Calculated properties

Formula	Space group	Method	Result
Ca₄N₂Cl	R-3m	r²SCAN	unit cell volume (hexagonal axes, Z = 3) 445.0 Å³
Tc₂OsC	P-3m1	r²SCAN	volume of the conventional unit cell 95.60 Å³; number of formula units Z 2; volume per atom 11.95 Å³
TaWN₂	P3m1	GGA-PBE	unit cell volume 100.4 Å³; number of atoms in the cell 8
H2Sb2ZrO6	P-3m1	SevenNet-l3i5+D3(BJ) (machine-learned potential)	unit cell volume (Z = 1) 186.3 Å³
alpha-bismuth ferrite	-	GGA-PBEsol	unit cell volume (hexagonal axes, Z = 6) 363.3 Å³
Y₂ScPt₆Pd₃	C2/m	SOGGA11	cell volume V (Z = 2) 403.3 Å³
La₂Pt₃Si	R-3m	r²SCAN	unit cell volume (hexagonal axes, 18 atoms) 350.6 Å³
Sr₂PdNiAs₄	Pm	MACE-MPA-0 (machine-learned potential)	volume of the unit cell (Z = 1) 170.4 Å³
Sc₂AuAg	Pmma	r²SCAN	unit cell volume 163.1 Å³; number of formula units Z 2
MgTe2O5	Pbcn	r²SCAN	unit cell volume (32 atoms) 466.9 Å³; volume per atom 14.59 Å³
RuPtGeSi	P2₁	PET-OMat-S (machine-learned potential)	unit cell volume (8 atoms) 115.0 Å³
CoAl (cobalt aluminide)	R-3m	LDA	unit cell volume (hexagonal axes, Z = 3) 69.09 Å³